Calculated properties

Q: What does BEEF-vdW against the same mixture relaxed again give for Se5SnZn3 [#20] (compare: mixture)?
A: The reaction energy for formation from competing phases with the BEEF-vdW functional is 5 meV atom⁻¹.